Simulation summary

TiCuAu4 (space group Pmmm, orthorhombic); r2SCAN meta-GGA (remark: metallic, and in good metals electrons carry most of the heat); bulk over shear modulus: 4.46; longitudinal sound speed: 3.61 km/s; transverse sound speed: 1.50 km/s; mean sound speed: 1.70 km/s; Debye temperature: 199 K; minimum lattice thermal conductivity: 0.57 W/(m K)
F-43m BeSe(110) on Pna21 BeSiN2(010); r²SCAN+rVV10; work of separation: 0.92 J/m²; shortest distance across: 1.67 Å; interface dipole: 0.21 eV
Pm3FeO6 (space group Cmc2_1, orthorhombic); r²SCAN+U; electrons per atom (filled shells, Pm 5d): 1.2; band centre from the valence band top (filled shells, Pm 5d): -2.35 eV; electrons per atom (filled shells, Fe 3d): 5.7; band centre from the valence band top (filled shells, Fe 3d): -4.89 eV; electrons per atom (filled shells, O 2p): 4.9; band centre from the valence band top (filled shells, O 2p): -1.82 eV
Sr2ZnPBi (space group Cmc21); HSE06 hybrid DFT; calculated smallest direct gap: 0.298 eV